First-principles data

DyCuOSe (space group P4/nmm) by r2SCANh => unit cell volume 130.1 Å³, number of atoms in the cell 8, volume per atom 16.26 Å³
Mn2CoPt2Ni (space group P4mm) by DFT-PBEsol (remark: not the ground state) => volume of the unit cell (Z = 1) 78.16 Å³
RbCOF3 (space group P21/c) by HSE06+D3 => conventional cell volume 371.3 Å³, number of atoms in the cell 24
stannite copper cadmium germanium selenide (space group I-42m) by DFT-PBEsol => volume of the conventional unit cell 363.3 Å³, number of formula units Z 2